First-principles data

* orthorhombic Rh₃Si₄ in Pnma, (0 0 1) facet, Si-terminated, with Rh (out of RhSi), half a plane of Rh, Si, Si, Si (out of RhSi), Rh and Si beneath: r2SCAN outward shift δz of outer Si atoms with respect to mid-slab -0.41 Å
* orthorhombic BaGe in Cmcm, (1 1 0) facet, Ba-terminated, with Ge beneath: r2SCAN outward shift δz of outer Ba atoms with respect to mid-slab -0.04 Å
* orthorhombic CaYCuSe₃ in Cmcm, (0 0 1) facet, terminated by half a plane of CaCuSe, with Se beneath: r2SCAN outward shift δz of outer Ca atoms with respect to mid-slab -0.84 Å, outward shift δz of outer Se atoms with respect to mid-slab 0.10 Å, outward shift δz of outer Cu atoms with respect to mid-slab -0.31 Å
* monoclinic NiCo₂Se₄ in C2/m, (0 0 1) facet, terminated by half a plane of Se, with half a plane of Ni, half a plane of Se and Co beneath: r2SCAN outward shift δz of outer Se atoms with respect to mid-slab -0.08 Å
* Cu2V2O7 in P-1, (1-10) surface, ending in Cu2O over 3 O: r2SCAN outward shift δz of outer O atoms with respect to mid-slab -0.06 Å
* Ba5Nb2O10 in Cmc21, (010) surface, ending in half a plane of Ba over half a plane of Ba and O: r2SCAN outward shift δz of outer Ba atoms with respect to mid-slab -0.19 Å
* orthorhombic BaAl₄O₇ in Pnma, (1 0 0) facet, terminated by 2 O, with BaAl₂O beneath: r2SCAN outward shift δz of outer O atoms with respect to mid-slab 0.08 Å
* orthorhombic CaBi₂O₅ in Cmcm, (0 2 3) facet, O-terminated, with O and O beneath: r2SCAN outward shift δz of outer O atoms with respect to mid-slab -0.07 Å
* hexagonal Sm₃MnAlS₇ in P6₃, (112̄0) facet, Sm-terminated, with SmS₂ beneath: r2SCAN outward shift δz of outer Sm atoms with respect to mid-slab -0.44 Å
* La6PtSn2 in P-62m, (10-10) surface, ending in La over Sn and La: r2SCAN outward shift δz of outer La atoms with respect to mid-slab -0.04 Å
* BaMn(CO3)2 in R-3, (01-12) surface, ending in O over C, O, O and BaMn: r2SCAN+U outward shift δz of outer O atoms with respect to mid-slab -1.74 Å
* orthorhombic Sr₃Ag₄Sb₄ in Immm, (0 1 1) facet, SrAg-terminated, with Sb beneath: r2SCAN+rVV10 outward shift δz of outer Ag atoms with respect to mid-slab -0.54 Å, outward shift δz of outer Sr atoms with respect to mid-slab 0.03 Å
* MgIrP in P21/c, (010) surface, ending in MgIrP over MgIrP: r2SCAN outward shift δz of outer Ir atoms with respect to mid-slab -0.25 Å, outward shift δz of outer P atoms with respect to mid-slab 0.12 Å, outward shift δz of outer Mg atoms with respect to mid-slab -0.10 Å
* orthorhombic K₂LiAlP₂ in Ibam, (1 0 1) facet, KP-terminated, with LiAl beneath: r2SCAN outward shift δz of outer K atoms with respect to mid-slab 0.20 Å, outward shift δz of outer P atoms with respect to mid-slab -0.10 Å
* orthorhombic Sc₅SeS₄ in Immm, (0 1 0) facet, Sc₅SeS₄-terminated, with Sc₅SeS₄ beneath: r2SCAN outward shift δz of outer Sc atoms with respect to mid-slab -0.19 Å, outward shift δz of outer Se atoms with respect to mid-slab 0.41 Å, outward shift δz of outer S atoms with respect to mid-slab 0.15 Å
* NiAs-type VP, (0001) facet, terminated by half a plane of P, with V beneath: r2SCAN outward shift δz of outer P atoms with respect to mid-slab -0.04 Å
* tetragonal Ti₂Mo₂Ru in I4/mmm, (1 0 1) facet, terminated by half a plane of Ru, with Mo beneath: r2SCAN outward shift δz of outer Ru atoms with respect to mid-slab -0.27 Å
* SrCaZnSbAs in Cmc21, (130) surface, ending in Ca over Zn: r2SCAN+rVV10 outward shift δz of outer Ca atoms with respect to mid-slab -0.14 Å
* orthorhombic CaZn₂ in Imma, (0 1 1) facet, Ca-terminated, with Zn beneath: r2SCAN outward shift δz of outer Ca atoms with respect to mid-slab 0.02 Å
* monoclinic CaPdSi in P2₁/c, (0 1 0) facet, CaPdSi-terminated, with CaPdSi beneath: r2SCAN outward shift δz of outer Ca atoms with respect to mid-slab 0.04 Å, outward shift δz of outer Si atoms with respect to mid-slab -0.09 Å, outward shift δz of outer Pd atoms with respect to mid-slab -0.14 Å
* orthorhombic BaSi₆ON₈ in Imm2, (0 1 0) facet, terminated by 2 N, with N beneath: r2SCAN outward shift δz of outer N atoms with respect to mid-slab -0.23 Å
* orthorhombic Fe₅Ga₂B₂ in Cmce, (0 0 1) facet, terminated by 2 Fe, with B beneath: r2SCAN outward shift δz of outer Fe atoms with respect to mid-slab -0.26 Å
* monoclinic Sb₂S₃ in C2/m, (2 0 1̄) facet, Sb-terminated, with Sb and S beneath: r2SCAN+rVV10 outward shift δz of outer Sb atoms with respect to mid-slab -0.21 Å
* orthorhombic RbBaMnO₄ in Pnma, (2 1 0) facet, O-terminated, with O beneath: r2SCAN+U outward shift δz of outer O atoms with respect to mid-slab -0.21 Å
* NiMn4O8 in C2/m, (31-2) surface, ending in O over O and Mn: r2SCAN+U outward shift δz of outer O atoms with respect to mid-slab -0.10 Å
* HgBeS2 in I-42d, (102) surface, ending in S over Hg2Be2S2: r2SCAN outward shift δz of outer S atoms with respect to mid-slab 0.10 Å
* Ag2In2Te3S in C2, (001) surface, ending in half a plane of Te over Ag: r2SCAN+rVV10 outward shift δz of outer Te atoms with respect to mid-slab 0.19 Å
* monoclinic CuNb₁₃O₃₃ in C2/m, (1 0 0) facet, terminated by half a plane of O, with Nb, O, half a plane of O, NbO, O, half a plane of O and NbO₂ beneath: r2SCAN outward shift δz of outer O atoms with respect to mid-slab 0.13 Å
* monoclinic Gd₂AlGe₂ in C2/c, (0 0 1) facet, terminated by half a plane of Al, with Gd beneath: r2SCAN outward shift δz of outer Al atoms with respect to mid-slab -0.14 Å
* tetragonal LaMnSiN in P4/nmm, (1 0 0) facet, LaMnSiN-terminated, with LaMnSiN beneath: r2SCAN outward shift δz of outer La atoms with respect to mid-slab -0.16 Å, outward shift δz of outer Mn atoms with respect to mid-slab 0.06 Å, outward shift δz of outer Si atoms with respect to mid-slab 0.13 Å, outward shift δz of outer N atoms with respect to mid-slab -0.30 Å
* PrZnSbO in P4/nmm, (101) surface, ending in Pr over ZnO: r2SCAN outward shift δz of outer Pr atoms with respect to mid-slab -0.31 Å
* tetragonal BaAg₂O₂ in I4₁/amd, (0 0 1) facet, terminated by half a plane of Ag, with O beneath: r2SCAN outward shift δz of outer Ag atoms with respect to mid-slab -1.11 Å